First-principles data

sanbornite (BaSi2O5) | G0W0 with the Bethe-Salpeter equation (from r2SCAN) | lowest direct exciton energy (G0W0+BSE): 7.28 eV | calculated exciton binding energy included in the optical gap: 0.89 eV